We ran PBEsol+DMFT at 600 K with a fixed double counting, paramagnetic on rhombohedral CrTi3S6 (space group R-3) and found that its paramagnet's gap by DMFT is 0.0 eV, its largest instantaneous local moment along one axis by DMFT is 3.71 μB and its paramagnet's largest lasting local moment along one axis by DMFT is 3.50 μB.
When pyrochlore Gd2Ru2O7 (double counting: fixed, bands: pbesol, kelvin: 600) is calculated with PBEsol+DMFT at 600 K with a fixed double counting, paramagnetic, the paramagnet's gap by DMFT is 0.0 eV, the paramagnet's largest lasting local moment along one axis by DMFT is 1.51 μB and the largest instantaneous local moment along one axis by DMFT is 2.004 μB.